DFT results

| Crystal | Symmetry | Case | Functional | Result |
|---|---|---|---|---|
| orthorhombic TiNbGa₂ | Amm2 | - | r²SCAN | energy above hull 37 meV/atom; cohesive energy 4.65 eV/atom; states at Fermi level 0.57 per eV per atom; unenhanced Sommerfeld coefficient 5.40 mJ/(mol K²); density 7.12 g/cm³ |
| Hf2CP | R-3m | - | r²SCAN | energy above hull 62 meV/atom; cohesive energy 7.13 eV/atom; states at Fermi level 0.29 per eV per atom; unenhanced Sommerfeld coefficient 2.72 mJ/(mol K²); density 11 g/cm³; formation energy with spin-orbit coupling -1.197 eV/atom |
| rocksalt YBi | Fm3̄m | - | r2SCAN+rVV10, harmonic, at constant volume | harmonic heat capacity at 298 K by r2SCAN 48.6 J/(mol K) |
| orthorhombic MgAg₆In | Amm2 | - | r²SCAN | energy above hull 7 meV/atom; cohesive energy 2.75 eV/atom; states at Fermi level 0.30 per eV per atom; unenhanced Sommerfeld coefficient 5.76 mJ/(mol K²); density 9.13 g/cm³ |
| orthorhombic Sr₃Au₈ | Immm | - | r2SCAN, harmonic | ratio of the lowest phonon gap's upper edge to its lower (1 if there is no gap) by r2SCAN 1; zero-point energy by r2SCAN 15.1 meV per atom; vibrational entropy at 298 K by r2SCAN 572 J/(mol K) |
| monoclinic Ba₃Pd₃Zn | C2/m | - | r²SCAN | energy above hull 21 meV/atom; cohesive energy 3.39 eV/atom; states at Fermi level 0.36 per eV per atom; unenhanced Sommerfeld coefficient 5.88 mJ/(mol K²); density 6.69 g/cm³ |
| monoclinic RhAgTe₄ | P2/m | - | PBEsol+DMFT | electronic heat capacity coefficient γ 5.004 mJ/(mol K²) |
| Ti3Nb2C4 | C2/m | - | r²SCAN | vibrational entropy (50 K) 3.6 J/(mol K); vibrational entropy (100 K) 21.6 J/(mol K); vibrational entropy (200 K) 79.2 J/(mol K); vibrational entropy (298 K) 135.9 J/(mol K); vibrational entropy (600 K) 265.5 J/(mol K); vibrational entropy (1000 K) 373.5 J/(mol K) |
| orthorhombic Co₄Ni | Immm | under biaxial strain of -1.2% in the (100) plane | PBEsol+DMFT | electronic heat capacity coefficient γ 73.05 mJ/(mol K²) |
| Y4NiIn3 | P4/mmm | - | r²SCAN | energy above hull 62 meV/atom; cohesive energy 4.08 eV/atom; states at Fermi level 0.54 per eV per atom; unenhanced Sommerfeld coefficient 10.16 mJ/(mol K²); density 6.40 g/cm³ |
| Ba3BiPd2O9 | C2/c | - | r²SCAN | energy above hull 27 meV/atom; cohesive energy 4.56 eV/atom; states at Fermi level 0.28 per eV per atom; unenhanced Sommerfeld coefficient 10.1 mJ/(mol K²); density 7.36 g/cm³; formation energy with spin-orbit coupling -1.717 eV/atom |
| MnAuAsO | P4/nmm | - | r²SCAN | energy above hull 283 meV/atom; cohesive energy 3.79 eV/atom; states at Fermi level 0.40 per eV per atom; unenhanced Sommerfeld coefficient 3.80 mJ/(mol K²); density 7.65 g/cm³; formation energy with spin-orbit coupling -0.713 eV/atom |